Calculated properties

| compound | space group | method | result |
|---|---|---|---|
| Nb2CN | R-3m | MACE-MPA-0 (machine-learned potential) | unit cell volume (hexagonal axes) 269.1 Å³; number of formula units Z 6 |
| SnSiO4 | Pmma | GGA-PBE | unit-cell volume 271.5 Å³; number of formula units Z 2 |
| tetragonal thallium monoselenide | - | GGA-PBEsol | volume of the conventional unit cell (Z = 8) 441.0 Å³ |
| AlAu3 | Pm-3m | vdW-DF-cx | conventional cell volume (4 atoms) 66.50 Å³ |
| Cr3Ir4 | I4/mmm | r2SCAN-L | unit cell volume 186.5 Å³; number of formula units Z 2 |
| Hf2Sb3Te | P4/nmm | r2SCAN+rVV10 | cell volume 291.6 Å³; number of atoms in the cell 12; volume per atom 24.30 Å³ |
| Co4HfNbSi4 | Cmmm | HSE | cell volume V 253.5 Å³; number of atoms in the cell 20; volume per atom 12.67 Å³ |
| RbLiMgS2 | I-4m2 | LDA | cell volume V 216.1 Å³; number of atoms in the cell 10 |
| CsZnTlF4 | I4mm | LDA | conventional cell volume (14 atoms) 232.9 Å³ |
| LaYO2 | R-3m | GGA-PBEsol | unit cell volume (hexagonal axes) 244.3 Å³; number of atoms in the cell 12 |
| MgNiO2 | P4/mmm | HSE | volume of the conventional unit cell 36.56 Å³; number of formula units Z 1; volume per atom 9.140 Å³ |
| EuAuIn | Pnma | GGA-PBE | cell volume (12 atoms) 307.4 Å³ |